[r2SCAN] Sc2FeC2 [No. 12]: hull distance = 32 meV atom⁻¹, atomization energy per atom = 6.04 eV atom⁻¹, DOS at E_F = 0.35 per eV per atom, unrenormalized Sommerfeld coefficient γ_0 = 4.10 mJ/(mol K²), volumetric mass density = 4.21 g/cc
[r2SCAN] Y6AgS4 [Cmcm]: hull distance = 0.0 meV atom⁻¹, atomization energy per atom = 5.32 eV atom⁻¹, DOS at E_F = 0.50 per eV per atom, unrenormalized Sommerfeld coefficient γ_0 = 12.9 mJ/(mol K²), volumetric mass density = 5.01 g/cc
[r2SCAN] La6RhIr2 [No. 15]: hull distance = 29 meV atom⁻¹, atomization energy per atom = 5.44 eV atom⁻¹, DOS at E_F = 0.75 per eV per atom, unrenormalized Sommerfeld coefficient γ_0 = 15.84 mJ/(mol K²), volumetric mass density = 7.34 g/cc, formation energy E_f calculated with spin–orbit coupling (SOC) = -0.614 eV atom⁻¹
[r2SCAN] SmCoGa4 [Cmcm]: hull distance = 12 meV atom⁻¹, DOS at E_F = 0.32 per eV per atom, unrenormalized Sommerfeld coefficient γ_0 = 4.56 mJ/(mol K²), volumetric mass density = 7.89 g/cc
[r2SCAN] CaCoGa [No. 129]: hull distance = 75 meV atom⁻¹, atomization energy per atom = 3.50 eV atom⁻¹, DOS at E_F = 0.47 per eV per atom, unrenormalized Sommerfeld coefficient γ_0 = 3.30 mJ/(mol K²), volumetric mass density = 4.64 g/cc
[r2SCAN] Nb2Cr3Ga [R-3m]: hull distance = 149 meV atom⁻¹, atomization energy per atom = 4.40 eV atom⁻¹, DOS at E_F = 0.58 per eV per atom, unrenormalized Sommerfeld coefficient γ_0 = 8.22 mJ/(mol K²), volumetric mass density = 8.13 g/cc
[r2SCAN+rVV10] Ag3Br2Cl2 [P-1]: hull distance = 0.0 meV atom⁻¹, atomization energy per atom = 2.69 eV atom⁻¹, DOS at E_F = 0.28 per eV per atom, unrenormalized Sommerfeld coefficient γ_0 = 4.55 mJ/(mol K²), volumetric mass density = 5.57 g/cc
[r2SCAN+rVV10] ScTe [No. 187]: hull distance = 57 meV atom⁻¹, atomization energy per atom = 4.66 eV atom⁻¹, DOS at E_F = 0.32 per eV per atom, unrenormalized Sommerfeld coefficient γ_0 = 1.52 mJ/(mol K²), volumetric mass density = 5.66 g/cc, formation energy E_f calculated with spin–orbit coupling (SOC) = -1.297 eV atom⁻¹; vs experimental value: ScTe (hexagonal, P63/mmc): density = 5.65 g/cm³ (298 K)
[r2SCAN] Ba2Pd3ZnGe4 [No. 115]: hull distance = 61 meV atom⁻¹, atomization energy per atom = 3.94 eV atom⁻¹, DOS at E_F = 0.49 per eV per atom, unrenormalized Sommerfeld coefficient γ_0 = 11.6 mJ/(mol K²), volumetric mass density = 7.45 g/cc
[r2SCAN+rVV10] Y3TiBi5 [No. 193]: hull distance = 72 meV atom⁻¹, atomization energy per atom = 4.17 eV atom⁻¹, DOS at E_F = 0.35 per eV per atom, unrenormalized Sommerfeld coefficient γ_0 = 7.38 mJ/(mol K²), volumetric mass density = 9.28 g/cc, formation energy E_f calculated with spin–orbit coupling (SOC) = -0.750 eV atom⁻¹
[r2SCAN] Ta4Nb3Pd [No. 123]: hull distance = 50 meV atom⁻¹, atomization energy per atom = 6.97 eV atom⁻¹, DOS at E_F = 0.94 per eV per atom, unrenormalized Sommerfeld coefficient γ_0 = 17.76 mJ/(mol K²), volumetric mass density = 13.06 g/cc, formation energy E_f calculated with spin–orbit coupling (SOC) = -0.070 eV atom⁻¹
[r2SCAN+rVV10] CsEuHgTe3 [No. 63]: hull distance = 15 meV atom⁻¹, atomization energy per atom = 3.00 eV atom⁻¹, DOS at E_F = 0.58 per eV per atom, unrenormalized Sommerfeld coefficient γ_0 = 8.16 mJ/(mol K²), volumetric mass density = 6.37 g/cc, formation energy E_f calculated with spin–orbit coupling (SOC) = -1.111 eV atom⁻¹